First-principles data

We ran HSE06 + spin-orbit coupling on Al0.8125Ga0.1875N/Al0.3125Ga0.6875N on AlN(0001) and found that its conduction band offset Ec(Al0.3125Ga0.6875N) − Ec(Al0.8125Ga0.1875N) is -0.691 eV, its calculated band gap of Al0.8125Ga0.1875N is 5.180 eV and its calculated band gap of Al0.3125Ga0.6875N is 3.965 eV.